## tetragonal Fe2GeS4 (space group I-42m, tetragonal)
PET-OMat-S (machine-learned potential) results
unit cell volume: 294.9 Å³
number of formula units Z: 2
volume per atom: 21.07 Å³

## Bi3Nb12SbO36 (space group Cm)
r²SCANh results
unit cell volume: 1372 Å³
number of atoms in the cell: 104

## CaPb3 (space group Imm2)
r2SCAN results
unit cell volume (Z = 2): 243.2 Å³
volume per atom: 30.40 Å³

## orthorhombic Y2Te5 (space group Cmcm, orthorhombic)
r²SCAN+rVV10 results
unit cell volume (Z = 4): 827.4 Å³
volume per atom: 29.55 Å³

## orthorhombic TaWIrNi5 (space group Amm2, orthorhombic)
PET-OMat-S (machine-learned potential) results
unit cell volume: 202.2 Å³
number of formula units Z: 2
volume per atom: 12.64 Å³

## Eu2PBr (space group R-3m)
r2SCAN results
unit cell volume (hexagonal axes): 345.5 Å³
number of atoms in the cell: 12
volume per atom: 28.79 Å³

## tetragonal Na2Pd5AlI2Cl2 (space group I4/mmm, tetragonal)
r²SCAN+rVV10 results
unit cell volume: 529.0 Å³
number of formula units Z: 2

## hexagonal BiTeBr (space group P63mc, hexagonal)
r²SCAN+D3(BJ) results
unit cell volume: 211.4 Å³
number of formula units Z: 2

## orthorhombic Y3TiO6 (space group Cmc21, orthorhombic)
r²SCAN+U results
unit cell volume (Z = 4): 531.6 Å³

## trigonal SnSi3O8 (space group P3, trigonal)
rigid-ion Morse (force field) results
unit cell volume: 221.9 Å³
number of atoms in the cell: 12

## monoclinic Y3AgGa3 (space group C2/m, monoclinic)
r2SCAN results
unit cell volume (Z = 4): 634.8 Å³

## NaLi3H4 (space group Pm-3m)
PBEsol results
unit cell volume: 76.66 Å³
number of atoms in the cell: 8